Computed values

SrBiO3 (R-3) | HSE06 | calculated least direct gap: 2.30 eV | density: 7.35 g/cm³ | energy above competing phases: 32 meV/atom
HgC2N3 (P-1) | HSE06 | calculated least direct gap: 4.19 eV
Sr2CdBr2Cl4 (C2) | HSE06 | calculated least direct gap: 4.40 eV
BaO2 (Cmcm) | HSE06 | calculated least direct gap: 4.35 eV
Cs2NiFeO4 (Cm) | r²SCAN+rVV10 | calculated least direct gap: 1.17 eV
beta-CoO2H | r²SCAN+U | calculated least direct gap: 2.83 eV
ZnNiF6 (R-3) | HSE06 | calculated least direct gap: 3.70 eV
RbTaO2Cl2 (P4/mmm) | HSE06 | calculated least direct gap: 4.39 eV
In2Te2BrCl (Pm) | optB86b-vdW | calculated least direct gap: 1.45 eV
InAlSb2 (I-42d) | HSEsol | calculated least direct gap: 1.38 eV | calculated band gap with spin-orbit coupling: 1.15 eV | density: 5.14 g/cm³ | energy above competing phases: 0 meV/atom
rutile SnO2 | HSE06 | calculated least direct gap: 2.92 eV [measured: band gap = 3.5 eV (approximate)]
KNa2Cu3Sb2 (R-3m) | HSE06 | calculated least direct gap: 1.19 eV
PON (Cc) | HSE06 | calculated least direct gap: 7.28 eV
SiHBr (P21/m) | HSE06 | calculated least direct gap: 2.88 eV
K2NbI4F2 (I4/mmm) | r²SCAN+rVV10 | calculated least direct gap: 1.68 eV
TiOF2 (P4mm) | HSE06 | calculated least direct gap: 4.93 eV
CsNiO2 (Cmce) | r²SCAN | calculated least direct gap: 0.80 eV
scheelite HfGeO4 | r²SCANh | calculated least direct gap: 6.18 eV | density: 8.50 g/cm³ | energy above competing phases: -20 meV/atom
KSc2InS4 (R-3m) | r²SCAN+rVV10 | calculated least direct gap: 2.05 eV
GeCl4 (P21/c) | HSE06 | calculated least direct gap: 5.71 eV
K2NaPO4 (I-4) | HSE06 | calculated least direct gap: 6.15 eV
RbAsF6 (R-3) | r²SCAN | calculated least direct gap: 6.49 eV
Th5O6Se4 (I4/mmm) | HSE06 | calculated least direct gap: 1.77 eV
Cs3AuSn4 (Pmmn) | PBE | calculated least direct gap: 0.91 eV